DFT-r2SCAN gives KPbHF6 [P1] a unit cell volume (9 atoms) of 136.7 Å³.

DFT-r2SCAN gives TaMo [Pm-3m] a cell volume of 33.39 Å³ and a number of atoms in the cell of 2.

DFT-PBEsol gives TiRhCoAl [P4mm] a unit cell volume (4 atoms) of 51.84 Å³.

PET-OMAD-S (machine-learned potential) gives VGeBi [I4mm] a unit-cell volume of 112.6 Å³ and a number of formula units Z of 2.